Calculated properties

tetragonal MnGe$_2$ (space group I4/mcm); r2SCAN (remark: doubtful); element-resolved orbital moment for the most magnetic element: 0.014 μ_B